DFT results

Calculations on Fe₄Ge₂Tm (space group P4₂/mnm, No. 136) with DFT-r2SCAN yield a unit cell volume (14 atoms) of 208.7 Å³ and a volume per atom of 14.91 Å³. With r²SCAN+rVV10, we obtain for Cd₂P₃SbSn₂ (space group C2, No. 5) a volume of the unit cell of 436.2 Å³ and a number of atoms in the cell of 16. Calculations on HfSiV₂ (space group Fm3̄m, No. 225) with PET-OMat-S (machine-learned potential) yield a cell volume V (16 atoms) of 236.4 Å³. Calculations on CoCuInO₄ (space group P1, No. 1) with r²SCAN+U yield a unit cell volume (21 atoms) of 241.3 Å³.